Calculated properties

compound  symmetry  system  method  remark  result  expt.
Mg2GaGe  Amm2  -  r2SCAN  -  crystal density 4.026 g/cm^3; nearest-neighbor distance averaged over all atoms 2.623 Å; length of lattice vector a 3.982 Å; length of lattice vector b 4.125 Å; c-axis length 9.590 Å; average distance from the Mg site to its 7 nearest neighbors 2.889 Å  -
Cd2Ni2SnSbO8  P2/m  -  r2SCAN  -  crystal density 6.60 g/cm^3; energy relative to competing phases 74 meV atom⁻¹; atomization energy per atom 4.23 eV/atom; electronic DOS g(E_F) 0.02 per eV per atom  -
Hf3Ti2Co2Pd13  P4/mmm  -  r2SCAN  -  crystal density 11.83 g/cm^3; energy relative to competing phases 25 meV atom⁻¹; atomization energy per atom 5.27 eV/atom; electronic DOS g(E_F) 0.19 per eV per atom  -
NiBe7  Fm-3m  -  r2SCAN  -  crystal density 3.08 g/cm^3; energy relative to competing phases 81 meV atom⁻¹; atomization energy per atom 4.01 eV/atom; electronic DOS g(E_F) 0.20 per eV per atom  -
Tb2NiIr  P21/m  -  r2SCAN  -  crystal density 11.39 g/cm^3; energy relative to competing phases 14 meV atom⁻¹; electronic DOS g(E_F) 0.50 per eV per atom  -
MgZr3Zn4  I4/mmm  -  r2SCAN  -  crystal density 6.50 g/cm^3; energy relative to competing phases 10 meV atom⁻¹; atomization energy per atom 3.37 eV/atom; electronic DOS g(E_F) 0.34 per eV per atom  -
ZrGe2  Fddd  -  r2SCAN  -  crystal density 7.24 g/cm^3; energy relative to competing phases 90 meV atom⁻¹; atomization energy per atom 5.02 eV/atom; electronic DOS g(E_F) 0.33 per eV per atom  -
Sc2PAlO6  R3  -  r2SCAN  -  crystal density 3.593 g/cm^3; nearest-neighbor distance averaged over all atoms 1.775 Å; length of lattice vector a 5.086 Å; c-axis length 15.10 Å; average distance from the P site to its 6 nearest neighbors 2.273 Å  -
monoclinic CoSb2  P21/c  spin-restricted  r2SCAN  -  crystal density 8.33 g/cm^3; atomization energy per atom 3.34 eV/atom; electronic DOS g(E_F) 0.119 per eV per atom  CoSb2 (P21/c): density 8.34 g/cm³ (300 K)
AlB8  R-3m  -  r2SCAN  -  crystal density 2.88 g/cm^3; energy relative to competing phases 298 meV atom⁻¹; atomization energy per atom 5.64 eV/atom; electronic DOS g(E_F) 0.08 per eV per atom  -
VRuIr6  P4332  -  r2SCAN  -  crystal density 19.41 g/cm^3; energy relative to competing phases 103 meV atom⁻¹; atomization energy per atom 6.91 eV/atom; electronic DOS g(E_F) 0.80 per eV per atom  -
Sr2LuMn2FeO9  P21/c  -  r2SCAN+U  -  crystal density 6.58 g/cm^3; energy relative to competing phases 29 meV atom⁻¹  -
brannerite-type MnV2O6  C2/m  -  r2SCAN+U+rVV10  -  crystal density 4.22 g/cm^3; energy relative to competing phases -30 meV atom⁻¹  -
Y4O5  I4cm  -  r2SCAN  -  crystal density 4.80 g/cm^3; energy relative to competing phases 35 meV atom⁻¹; atomization energy per atom 6.96 eV/atom  -
ZnInSbO5  Cmc21  -  r2SCAN  -  crystal density 6.03 g/cm^3; energy relative to competing phases 74 meV atom⁻¹; atomization energy per atom 4.20 eV/atom  -
AuWSe3  P-1  -  r2SCAN+rVV10  -  crystal density 8.96 g/cm^3; energy relative to competing phases 41 meV atom⁻¹; atomization energy per atom 4.43 eV/atom; electronic DOS g(E_F) 0.03 per eV per atom  -
Bi4Ir6O19  I23  -  r2SCAN  -  crystal density 10.5 g/cm^3  -
ZnV1.5Rh0.5O4  I41/a  random alloy  r2SCAN+U  -  crystal density 5.69 g/cm^3; volume in excess of the Vegard's law prediction -0.1 %  -
Ta2CrOs  Fm-3m  -  r2SCAN  -  crystal density 16.36 g/cm^3; energy relative to competing phases -28 meV atom⁻¹; atomization energy per atom 7.19 eV/atom; electronic DOS g(E_F) 0.25 per eV per atom  -
BaRu2Si  Cmcm  -  r2SCAN+rVV10  -  crystal density 7.61 g/cm^3; energy relative to competing phases 280 meV atom⁻¹; atomization energy per atom 5.27 eV/atom; electronic DOS g(E_F) 0.72 per eV per atom  -
Sb2AsSe2  C2/m  -  r2SCAN+rVV10  -  crystal density 5.95 g/cm^3; energy relative to competing phases -4 meV atom⁻¹; atomization energy per atom 3.01 eV/atom  -
ZrPtS2Se2  P-3m1  -  r2SCAN+D3(BJ)  -  crystal density 6.301 g/cm^3; nearest-neighbor distance averaged over all atoms 2.535 Å; length of lattice vector a 3.684 Å; c-axis length 11.40 Å; average distance from the Zr site to its 6 nearest neighbors 2.567 Å  -
Pd2In  Pnma  -  PBEsol  -  crystal density 11.22 g/cm^3; energy relative to competing phases -7 meV atom⁻¹; electronic DOS g(E_F) 0.44 per eV per atom  -
Ce3Rh4Si4  Immm  -  r2SCAN  -  crystal density 7.61 g/cm^3  -
Si0.77Al0.14Mg0.09Ox glass  -  -  r2SCAN+rVV10  a learned potential made the glass  mass per unit volume 2.348 g/cm^3; Young's modulus E 71.931 GPa; mean cation coordination number 4.071; mean bond distance 1.682 Å; ΔE_form -2.972 eV/atom  -
Ge0.38Se0.38Sb0.24 glass  -  -  r2SCAN+rVV10  a learned potential made the glass  mass per unit volume 5.205 g/cm^3; Young's modulus E 32.710 GPa; mean coordination number (MCN) 3.037; mean bond distance 2.573 Å; ΔE_form -0.044 eV/atom  -
Zr2Nb2Mn6ZnGa  P-3m1  -  r2SCAN  -  crystal density 7.29 g/cm^3; energy relative to competing phases 31 meV atom⁻¹; atomization energy per atom 4.17 eV/atom; electronic DOS g(E_F) 0.70 per eV per atom  -
La3ScS6  Pnnm  spin-restricted  r2SCAN+rVV10  -  crystal density 4.64 g/cm^3; atomization energy per atom 6.01 eV/atom  -
Sr2CrVO6  Fm-3m  -  r2SCAN+U  -  crystal density 5.49 g/cm^3; energy relative to competing phases 50 meV atom⁻¹  -
ordered Ba0.05Sr0.2Ca0.75  P4/mmm  -  r2SCAN  -  crystal density 1.93 g/cm^3  -
Sr2TeS  P4/mmm  -  r2SCAN+rVV10  -  crystal density 4.29 g/cm^3; energy relative to competing phases 106 meV atom⁻¹; atomization energy per atom 4.53 eV/atom  -
CaAc2AgAs3  R3m  -  r2SCAN+rVV10  -  crystal density 6.72 g/cm^3; energy relative to competing phases 58 meV atom⁻¹; atomization energy per atom 4.52 eV/atom  -